crystal & symmetry & functional & result \\
\hline
tetragonal V3Ni6C2 & I4/mmm, #139 & r2SCAN meta-GGA & volume of the conventional unit cell 226.8 Å³; number of formula units Z 2 \\
SnSi3C4 & P-43m & PET-MAD-S 1.6 (machine-learned potential) & volume of the conventional unit cell 93.30 Å³; number of formula units Z 1; volume per atom 11.66 Å³ \\
tetragonal La2SnS4 & I-42d, #122 & r2SCAN+rVV10 & volume of the conventional unit cell 665.0 Å³; number of formula units Z 4 \\
monoclinic BiBO3 & P21/c, #14 & r2SCAN+D3(BJ) & volume of the conventional unit cell (20 atoms) 258.5 Å³; volume per atom 12.92 Å³ \\
trigonal Cr2TaWN4 & P3m1, #156 & DFT (PBEsol) & volume of the conventional unit cell 87.78 Å³; number of atoms in the cell 8; volume per atom 10.97 Å³ \\
hexagonal Hf2V & P-6m2, #187 & PW91 & volume of the conventional unit cell (Z = 1) 58.54 Å³ \\
orthorhombic Cs2Pd3Se4 & Fmmm, #69 & r2SCAN meta-GGA & volume of the conventional unit cell (36 atoms) 1065 Å³; volume per atom 29.57 Å³ \\
trigonal ZrGe2N4 & P-3m1, #164 & r2SCAN meta-GGA & volume of the conventional unit cell (Z = 1) 85.75 Å³; volume per atom 12.25 Å³ \\
orthorhombic HfZr2Se6 & Immm, #71 & MACE-MPA-0 (machine-learned potential) & volume of the conventional unit cell 418.5 Å³; number of atoms in the cell 18 \\
tetragonal Cs2CaCl2I2 & I4/mmm, #139 & DFT (PBEsol) & volume of the conventional unit cell (14 atoms) 550.5 Å³ \\
rhombohedral FePt3Si4 & R3, #146 & DFT (PBEsol) & volume of the conventional unit cell (hexagonal axes, 24 atoms) 321.5 Å³ \\
tetragonal Ni5AlSe2 & I4/mmm, #139 & DFT-LDA & volume of the conventional unit cell 218.4 Å³; number of formula units Z 2 \\
trigonal LiCa5Mg9P9S & P3m1, #156 & HSE06 hybrid DFT & volume of the conventional unit cell (Z = 2) 1064 Å³ \\
monoclinic K2Li2ThS4 & C2/m, #12 & r2SCAN meta-GGA & volume of the conventional unit cell 438.5 Å³; number of formula units Z 2 \\
RuPt3Al4 & P4/mmm & DFT (PBEsol) & volume of the conventional unit cell (8 atoms) 111.5 Å³ \\
Sn3PtS6Se2 & P3m1 & rev-vdW-DF2 & volume of the conventional unit cell (12 atoms) 274.5 Å³ \\